Computed values

Q: What does WC give for Ni2Mo2Si3Ge in P4mm?
A: The E_f is -0.19 eV/atom.

Task: estimate the r2SCAN+rVV10 result for LiInSn2Br6 in R3.
Answer: E_f -0.93 eV/atom

Task: estimate the r2SCAN result for Co2Ni5Pd in Pbam.
Answer: shortest Co–Ni distance 2.43 Å, closest Ni–Ni contact distance 2.45 Å and shortest Ni–Pd distance 2.53 Å

Task: estimate the r2SCAN result for Pd7TlGe2 in C2/m.
Answer: net magnetic moment μ 0.00 μB/atom